DFT results

rVV10 run on ordered Hf₀.₇₅Ti₀.₂₅S₀.₇₅Se₁.₂₅ [Pm, No. 6], free-standing 2D crystal, 2-layer-thick film finished: cleavage energy E_cl = 0.42 J/m²
DFT-r2SCAN run on calcium palladium copper arsenide (Ca₂PdCu₄As₃) [P4̄m2, No. 115] finished: bare plasma frequency ω_pl = 3.40 eV, √⟨v_F²⟩ = 5.76 ×10⁵ m/s, ρ·λ = 27.7 ×10⁻¹⁶ Ω m², minimum plasma frequency = 1.66 eV, plasma frequency along the direction where it is highest = 3.99 eV, ρ × λ (best axis) = 21.4 ×10⁻¹⁶ Ω m²
DFT-r2SCAN run on sodium rhenium nitride (Na₄ReN₃) [Cc, No. 9] finished: occupation n_5d per Re atom = 4.7, occupied Re 5d band center relative to the valence band maximum = -2.89 eV, occupation n_2p per N atom = 4.3, occupied N 2p band center relative to the valence band maximum = -2.01 eV
DFT-r2SCAN run on glassy Mo-W (43 at.% W, balance Mo) (remark: a learned potential made the glass; some cells are partly ordered) finished: dens. = 13.7 g/cm3
r2SCAN+rVV10 run on Ag3 As1 Se4 [Pmn2₁, No. 31] finished: formation energy = -0.09 eV atom⁻¹
DFT-r2SCAN run on MgZnIn [P63/mmc] finished: NN Zn–Zn separation = 2.62 Å, NN Zn–In separation = 2.76 Å, NN Mg–Zn separation = 3.01 Å, NN Mg–In separation = 3.02 Å
r2SCAN+rVV10 run on Ge1 Te5 Y6 [C2/m, No. 12] finished: B_0 = 65 GPa
DFT-HSE06 run on Ca₂PtPd₃Al₄ intermetallic [P4̄m2, No. 115] finished: mean density of states in a window of roughly ±0.4 eV centred on E_F = 0.388 states/eV per atom
r2SCAN+U run on magnesium zinc manganese oxide (MgZn₂MnO₄) [I4̄2m, No. 121] finished: Pugh's ratio B/G = 3.53, compressional wave velocity = 6.32 km/s, S-wave velocity V_S = 2.87 km/s, average acoustic velocity = 3.23 km/s, Debye temperature = 418 K, minimum lattice thermal conductivity = 1.3 W m⁻¹ K⁻¹
DFT-PBEsol run on calcium tungsten nitride (Ca₃W₂N₆) [I4/mmm, No. 139] finished: lowest zone-center optical phonon frequency (negative if imaginary) = 70.00 cm^-1
DFT-HSE06 run on beta-MnS finished: theoretical energy band gap = 3.31 eV
r2SCAN with HSE06 band edges run on BiGaTeO6 [P312], N on O's site (remark: further charges may be stable) finished: (0/-1) thermodynamic transition level above the valence band edge = 1.14 eV, (0/-1) thermodynamic transition level below the conduction band edge = 2.44 eV
DFT-r2SCAN run on Ag1 B1 S2 [P2₁, No. 4] finished: average volume of silver atoms by Bader partitioning = 20.6 Å^3, average volume of boron atoms by Bader partitioning = 4.4 Å^3, average volume of sulfur atoms by Bader partitioning = 25.8 Å^3
DFT-r2SCAN run on SrRhCu₃ intermetallic [Cmcm, No. 63] finished: V_zz(Sr) = -6.83 ×10²¹ V/m², EFG asymmetry parameter η at the Sr site = 0.42, magnitude of the Sr quadrupole coupling constant = 50.3 MHz, highest-frequency Sr NQR line = 8.27 MHz, V_zz(Rh) = 3.43 ×10²¹ V/m², EFG asymmetry parameter η at the Rh site = 0.85
HSE03 run on scandium iron selenide (Sc₃FeSe₆) [R3̄, No. 148] (remark: doubtful: the run may have ended in a false, metastable or unconverged electronic or spin state) finished: theoretical energy band gap = 0.00 eV
r2SCAN+U run on Mn1 O8 P2 Sr1 Zn1 [P1̄, No. 2] finished: mean atomic volume = 12.2 A^3/atom
DFT-HSE06 run on amorphous Y2O3, As on Y's site (remark: this method missed its lab check; a learned potential made the glass; often inside a band) finished: standard deviation over sites of the vertical charge transition level above the VBM, charge 0 to +1 = 0.05 eV
r2SCAN+U run on europium chromium arsenide (EuCr₂As₂) [I4/mmm, No. 139] finished: ⟨μ_spin(Eu)⟩ including induced moments = 7.05 μ_B, ⟨μ_spin(Cr)⟩ including induced moments = 3.25 μ_B
r2SCAN+rVV10 run on Er7IrI12 [R-3] finished: mean Bader charge on erbium atoms = 1.68 e, mean Bader charge on iridium atoms = -3.35 e, mean Bader charge on iodine atoms = -0.70 e
DFT-r2SCAN run on stannite Cu2MnSnSe4 [I-42m] (remark: may be too low, without LO-TO splitting) finished: highest phonon frequency ω_max = 240 cm^-1
DFT-r2SCAN run on Sc3Zr3PdTe2 [P-62m] finished: occupation n_5s per Te atom = 1.6, occupied Te 5s band centre relative to E_F = -13.05 eV, occupation n_5p per Te atom = 4.3, occupied Te 5p band centre relative to E_F = -4.99 eV
r2SCAN+U run on B1 Cr1 Na3 O7 P1 [P2₁/m, No. 11] finished: occupation n_3d per Cr atom = 4.1, occupied Cr 3d band center relative to the valence band maximum = -1.86 eV, occupation n_2p per B atom = 1.1, occupied B 2p band center relative to the valence band maximum = -3.98 eV, occupation n_3p per P atom = 1.1, occupied P 3p band center relative to the valence band maximum = -5.92 eV
DFT-r2SCAN run on WRu7 [P-6m2], neutral Ru vacancy, site 3j at 0.5 0.5 0, Ru-rich finished: unrelaxed defect formation energy = 2.94 eV, change in total magnetic moment = 0.0 μ_B
DFT-r2SCAN run on nickel gold germanide (Ni₃AuGe₄) [Pm, No. 6] finished: B_0 = 96 GPa